Crystal	Symmetry	Case	Theory	Remark	Result	expt.
X2-lutetium orthosilicate	C2/c	-	r2SCAN meta-GGA	-	rms displacement at 298 K (O, a) 0.087 Å; rms displacement at 298 K (O, b) 0.085 Å; rms displacement at 298 K (O, c) 0.089 Å	-
langasite Ba3Fe3NbO14Si2	-	neutral Nb vacancy, under niobium-rich conditions	r2SCAN+U	-	defect formation energy 14.4 eV	-
calcium fluoride	P42/mnm	-	r2SCAN meta-GGA	-	highest polar longitudinal frequency 504 cm-1	CaF2 (Fm-3m): zone-centre LO phonon = 479 cm⁻¹
niobium gallium boride (NbGa3B2)	P-3m1	-	r2SCAN meta-GGA	-	volume 14 Å³ per atom	-
zirconium tin oxide (Zr5Sn3O)	P63/mcm	(0001) surface plane	BEEF-vdW, on RPBE's structures	-	adsorption energy of H by BEEF-vdW -1.03 eV	-
ordered Ga1.5Al0.5O3	P-1	Mg substitutional on Ga, Wyckoff site 2i, x = 0.08, y = 0.32, z = 0.19	r2SCAN with HSE06 band edges	further charges may be stable	transition level above valence band (0/-1) 1.33 eV; transition level below conduction band (0/-1) 3.30 eV	-
palladium antimonide (Pd2Sb)	Cmc21	-	r2SCAN meta-GGA	-	mean Bader basin volume (Pd) 17.3 Å³; mean Bader basin volume (Sb) 18.2 Å³	-
F-43m GaAs(110) on Pnma Ca2SiO4(100)	-	-	r2SCAN+rVV10 with HSE06 band edges	-	valence offset (film less substrate) 2.03 eV; conduction offset (film less substrate) -2.60 eV	-
BaCaS4Si	P21/m	holes	r2SCAN+SOC	-	highest power factor over relaxation time (300 K) 9.8 ×10¹⁰ W/(m K² s); highest power factor over relaxation time (600 K) 20 ×10¹⁰ W/(m K² s); highest power factor over relaxation time (900 K) 30 ×10¹⁰ W/(m K² s)	-
MoSe2(0001) with a CsCuO(010) overlayer, fit 2	-	-	r2SCAN+rVV10 with HSE06 band edges	-	valence offset (film less substrate) 0.712 eV; conduction offset (film less substrate) 1.50 eV	-
Ti(10-10)/monolayer SnO junction	-	-	r2SCAN+rVV10 with HSE06 band edges	the sheet didn't stay whole; this method failed a lab check: a barrier's change between two contacts, against spectra	electron barrier 2.017 eV; hole barrier 1.971 eV	-
iridium tin telluride (IrSnTe4)	C2/m	P2/m ordering, 0% unlike pairs	DFT (PBEsol)	doubtful: the average over energy may be far from the value at the Fermi level itself, and can even change the other way	density of states within about 0.4 eV of the Fermi level 0.524 states/eV per atom	-
Rb6OCl4	R-3c	-	r2SCAN+rVV10	-	energy above hull 0.0 meV/atom; cohesive energy 3.17 eV/atom; density 3.16 g/cm³	-
AsLa2N	P2/c	-	r2SCAN+rVV10	-	hole mass (at 18° from a) 0.43 m_e; hole mass (at 18° from the normal to the ab plane) 0.47 m_e; hole mass (along b) 0.79 m_e	-
ThCu4Au intermetallic	F-43m	-	r2SCAN meta-GGA	-	unscreened plasma energy of free electrons 4.16 eV; lowest plasmon 11.89 eV; sunlight absorbed by an opaque piece 44 %; daylight through a 10 nm film 14 %; mean interband ε2 from 800 to 2500 nm 20	-
CsCl-type TlI	Pm-3m	holes	r2SCAN+SOC	The undoped crystal's own electrons and holes change the coefficient by 10 μV/K or more up to 10¹⁸ per cm³ at 900 K, and the second set's often at heavier doping and lower temperature too. Those values hang on the gap, and on giving electrons and holes the same relaxation time. r2SCAN usually makes a gap too narrow. HSE06 gives these bands a gap of 1.26 eV	Seebeck coefficient at 900 K (doping 1e+18 per cm³) 691 μV/K; Seebeck coefficient at 900 K (doping 1e+19 per cm³) 618 μV/K; Seebeck coefficient at 900 K (doping 1e+20 per cm³) 421 μV/K; Seebeck coefficient at 900 K (doping 1e+21 per cm³) 223 μV/K	-
titanium vanadium chromium antimonide (Ti5VCrSb)	Pmm2	-	r2SCAN meta-GGA	-	energy of formation -0.1 eV per atom	-
cadmium(II) sulfide	P42/mnm	-	r2SCAN+rVV10	-	nearest neighbours (Cd–S) 2.50 Å	-
Ga2SiTe	I-42d	(101) surface, ending in half a plane of Ga over Te, from the bulk band edges	HSE06 hybrid DFT	-	surface electron affinity 3.5 eV	-
Ca2SiSe4	P21/m	-	revTPSS	-	hole mass (harmonic mean over directions) 0.543 m_e	-
Ti11CrGa6 intermetallic	P-62m	-	r2SCAN meta-GGA	-	largest atomic moment 3.00 μB; magnetisation 0.12 T; size of the spin polarisation at Fermi level 2 %; lead of parallel spins over the best other order 98 meV per magnetic atom	-
TaO2(100)/MgCN2(11-20) stack, fit 4	-	-	r2SCAN+rVV10	this method failed a lab check: work of separation	work of separation 1.07 J/m²	-
calcium nickel arsenide (CaNi4As2)	P42/mnm	-	r2SCAN meta-GGA	-	electrons per atom (filled shells, Ni 3d) 8.9; band centre from the Fermi level (filled shells, Ni 3d) -1.94 eV; electrons per atom (filled shells, As 4s) 1.7; band centre from the Fermi level (filled shells, As 4s) -12.24 eV; electrons per atom (filled shells, As 4p) 4.1; band centre from the Fermi level (filled shells, As 4p) -4.51 eV	-
ZrSe3(001)/SrN2O6(100) stack, fit 2	-	-	r2SCAN+rVV10	-	work of separation 0.166 J/m²; shortest distance across 3.17 Å; interface dipole -0.0481 eV	-
barium strontium palladium oxide (BaSrPdO3)	Imm2	-	r2SCAN meta-GGA	signs depend on the cell's orientation	electrons' part of the Pockels coefficient (r23) 1.49 pm/V; electrons' part of the Pockels coefficient (r33) 0.17 pm/V; electrons' part of the Pockels coefficient (r42) 1.76 pm/V; electrons' part of the Pockels coefficient (r51) -0.33 pm/V; electrons' part of the Pockels coefficient (r13) -0.40 pm/V	-
crystalline Ta3MoN4/amorphous ZrO2 gate stack, interfacial oxygen 2 nm⁻²	-	-	r2SCAN meta-GGA	a learned potential made the glass; this method failed its lab check	effective work function 4.999 eV	-
LaNiAl6	P4/mmm	-	r2SCAN meta-GGA	metallic, and in good metals electrons carry most of the heat	bulk over shear modulus 1.44; longitudinal sound speed 6.60 km/s; transverse sound speed 3.96 km/s; mean sound speed 4.38 km/s; Debye temperature 493 K; minimum lattice thermal conductivity 1.2 W/(m K)	-
CaAu2GeSe2S2	C2	-	r2SCAN meta-GGA	-	refractive indices for light polarised (along b) 2.450; refractive indices for light polarised (at θ = 57° from z and φ = 0° from x) 2.537; refractive indices for light polarised (at θ = 33° from z and φ = 180° from x) 2.760	-
barium platinum silicide (BaPtSi)	P213	-	r2SCAN meta-GGA	-	shear modulus 31.3 GPa; Young's modulus 83.2 GPa; Poisson ratio 0.33; density 8.04 g/cm³; hydrostatic bulk modulus 80.8 GPa; universal anisotropy index 0.15	-
YZrAl4 intermetallic	F-43m	-	r2SCAN meta-GGA	-	bulk modulus 102 GPa	-
Y4Ni2C5	Pmm2	-	r2SCAN meta-GGA	-	interband ε2 (0.5 eV) 15; interband ε2 (0.75 eV) 9.8; interband ε2 (1 eV) 9.5; interband ε2 (1.25 eV) 10; interband ε2 (1.5 eV) 15; interband ε2 (2 eV) 14	-
lanthanum mercury oxide (La3HgO2)	C2/m	-	r2SCAN meta-GGA	the magnetic order is undecided	largest atomic moment 0.05 μB; magnetisation 0.02 T; size of the spin polarisation at Fermi level 18 %	-